First-principles data

* Cd4SeTe7Zn4 in P3m1: PET-OMat-S (machine-learned potential) volume of the unit cell 512.9 Å³, number of atoms in the cell 16
* Ge2Mg3Nb2O12 in P-1: r²SCAN+U volume of the unit cell 219.1 Å³, number of atoms in the cell 19
* GaPtRh2 in P4/mmm: r2SCAN volume of the unit cell 56.69 Å³, number of formula units Z 1
* GeMoO2 in C2/m: rVV10 volume of the unit cell (Z = 2) 100.3 Å³
* chalcopyrite CuGaS2: PBEsol volume of the unit cell 292.3 Å³, number of atoms in the cell 16
* LuO2 in P-1: r2SCAN volume of the unit cell (9 atoms) 112.5 Å³
* orthorhombic GeSe: r²SCAN+rVV10 volume of the unit cell (8 atoms) 189.2 Å³
* AlAuPd4 in P-1: PBEsol volume of the unit cell 88.63 Å³, number of formula units Z 1, volume per atom 14.77 Å³
* Cu2NiZn in Fm-3m: PET-OMat-S (machine-learned potential) volume of the unit cell (Z = 4) 191.7 Å³
* KO8W4 in I4/m: r2SCAN volume of the unit cell (Z = 2) 293.5 Å³
* MoVSSe3 in P3m1: PBE+D3(BJ) volume of the unit cell (Z = 1) 112.6 Å³
* AgInTe2 in R3m: vdW-DF-cx volume of the unit cell (hexagonal axes) 404.2 Å³, number of formula units Z 3
* T-CuLa2O4 in I4/mmm: vdW-DF-cx volume of the unit cell 186.3 Å³, number of atoms in the cell 14
* CaCu5-type LaNi5 in P6/mmm: PBE volume of the unit cell (6 atoms) 86.29 Å³, volume per atom 14.38 Å³
* AuInSTe in I212121: PET-OMat-S (machine-learned potential) volume of the unit cell (16 atoms) 469.3 Å³
* Al4As3GaN2 in I-4m2: PET-OMAD-S (machine-learned potential) volume of the unit cell 337.8 Å³, number of formula units Z 2
* Cl6PtTl2 in Fm-3m: r²SCAN+SOC volume of the unit cell (Z = 4) 951.4 Å³
* RuPtAl2 in P4/mmm: PET-OMat-S (machine-learned potential) volume of the unit cell 55.69 Å³, number of atoms in the cell 4, volume per atom 13.92 Å³
* N2NbTi in P-6m2: r2SCAN volume of the unit cell 40.37 Å³, number of atoms in the cell 4, volume per atom 10.09 Å³
* GeIrPt in F-43m: SCAN volume of the unit cell (12 atoms) 185.8 Å³, volume per atom 15.48 Å³
* GeO4Sn in P321: rigid-ion Morse (force field) volume of the unit cell 277.6 Å³, number of formula units Z 2
* tetragonal LaC2 in I4/mmm: PBE volume of the unit cell 102.7 Å³, number of atoms in the cell 6
* LiPb2RbS3 in Cm: r2SCAN (remark: doubtful: it relaxed to a cell whose proportions differ from the given one's by over 8%) volume of the unit cell 419.1 Å³, number of atoms in the cell 14
* O8TlV3 in P21/m: r2SCAN volume of the unit cell (24 atoms) 327.8 Å³
* InLi5S4 in P21/m: r²SCAN+rVV10 volume of the unit cell 350.4 Å³, number of formula units Z 2
* Rb2ZrBr5Cl in I4mm: PBEsol volume of the unit cell (Z = 2) 586.5 Å³
* AgAsNa2S4 in Pmn21: r2SCAN volume of the unit cell 396.9 Å³, number of formula units Z 2
* AlAu2Zr in P63/mmc: EAM (force field) volume of the unit cell (Z = 2) 161.8 Å³, volume per atom 20.23 Å³
* H3Li2Na in Immm: r2SCAN volume of the unit cell (12 atoms) 120.7 Å³
* AsBaGaRh2 in I4mm: HSE06 volume of the unit cell (10 atoms) 211.4 Å³, volume per atom 21.14 Å³
* MoSSe in P3m1: LDA volume of the unit cell 219.1 Å³, number of atoms in the cell 12, volume per atom 18.26 Å³
* CHf3Si in Cmcm: r2SCAN volume of the unit cell (Z = 4) 328.0 Å³, volume per atom 16.40 Å³